{"formula": "La4Ni3Ru", "sg": "Pmm2", "xc": "r²SCAN", "real part of the dielectric function at 633 nm": -2.9, "imaginary part of the relative permittivity at 633 nm": 28}
{"formula": "Ni₅La₂Si₄", "sg": "No. 69", "xc": "r²SCAN", "average Bader charge of La [e]": 1.51, "average Bader charge of Ni [e]": -0.62, "average Bader charge of Si [e]": 0.02}
{"formula": "c-elemental silicon", "case": "interstitial Mo", "xc": "r2SCAN with HSE06 band edges", "(+/0) charge transition level above the VBM [eV]": 0.42, "donor ionization energy (+/0) [eV]": 0.73, "measured": "Si (Fd-3m): defect level above the valence band = 0.28 eV (for Mo, donor, interstitial, activation energy), defect level above the valence band = 0.28 eV (single crystal, for Mo, single donor, interstitial Mo, average of several groups' results)"}
{"formula": "cubic CdSe(100)/Cu₂HgSiTe₄(001) interface", "xc": "r2SCAN+rVV10", "work of separation [J m-2]": 0.86, "shortest interatomic distance across the interface [angstrom]": 2.39, "interface dipole barrier [eV]": 0.54}
{"formula": "Ti₅B₂Bi", "sg": "No. 140", "xc": "r²SCAN", "zz component of the B electric-field-gradient tensor in its principal axis system [×10²¹ V/m²]": 0.41, "electric field gradient asymmetry η at the boron nucleus": 0.07, "absolute value of the nuclear quadrupole coupling constant of boron [MHz]": 0.405, "highest NQR transition frequency for B [MHz]": 0.203, "zz component of the Bi electric-field-gradient tensor in its principal axis system [×10²¹ V/m²]": 22.2, "electric field gradient asymmetry η at the bismuth nucleus": 0.00}
{"formula": "trisilver phosphate", "sg": "No. 15", "xc": "r²SCAN", "mass-specific isochoric heat capacity at 298 K [J/g·K]": 0.364}
{"formula": "ZrTeS₄", "case": "Se on the S site (next to 2 Te and 1 Zr) in a sheet, 1 out of 48", "xc": "LDA", "remark": "doubtful: the cells may differ in a second way, such as a distortion that only some of them made, so their differences needn't come from the stated change", "valence band maximum below the vacuum level [eV]": 6.34}
{"formula": "SrTi₄As₆O₂₄", "sg": "No. 148", "xc": "r²SCAN", "phonon cutoff frequency [1/cm]": 1031, "frequency of the uppermost LO branch as q → 0 [1/cm]": 1031, "mean phonon frequency [1/cm]": 411, "Debye temperature ΘD based on the mean phonon frequency ⟨ω⟩ [K]": 789, "widest gap in the phonon density of states [1/cm]": 241, "energy of zero-point lattice vibrations [meV per atom]": 76.5}
{"formula": "Ba8Bi4O17", "sg": "Cm", "xc": "r²SCAN", "E_f [eV/atom]": -2.18}
{"formula": "ZnNiY₂Si₂", "sg": "No. 25", "case": "10 GPa", "xc": "PBEsol", "remark": "doubtful: it relaxed to a cell whose proportions differ from the given one's by over 8%", "lowest zone-center optical phonon frequency (negative if imaginary) [1/cm]": 129.9}
{"formula": "V₂Bi₅O₁₂", "sg": "No. 5", "xc": "r2SCAN+U", "VB1–VB2 splitting in the spin channel of the VBM [eV]": 0.28}
{"formula": "GaSr₂Si₃", "sg": "No. 25", "xc": "r²SCAN", "Bader volume averaged over Sr sites [Å3]": 19.7, "Bader volume averaged over Ga sites [Å3]": 23.8, "Bader volume averaged over Si sites [Å3]": 25.4}
{"formula": "GaCd₅Mn₂", "sg": "No. 55", "xc": "HSE06", "E_f [eV/atom]": 0.02}
{"formula": "ZrBiS₂", "sg": "No. 15", "xc": "r²SCAN", "intraband plasma frequency [eV]": 4.81, "root-mean-square Fermi velocity [×10⁵ m/s]": 6.75, "product of electrical resistivity ρ and carrier mean free path λ [×10⁻¹⁶ Ω m²]": 15.6, "min. plasma freq. [eV]": 3.98, "highest plasma frequency ωp in any direction [eV]": 5.25, "ρλ product along the best axis [×10⁻¹⁶ Ω m²]": 13.3}
{"formula": "TiCaCsF₆", "sg": "No. 12", "xc": "r2SCAN+U", "magnetic moment per atom [μ_B/atom]": 0.11}
{"formula": "NiHfGe₂", "sg": "No. 129", "xc": "r²SCAN", "E_f [eV/atom]": -0.51}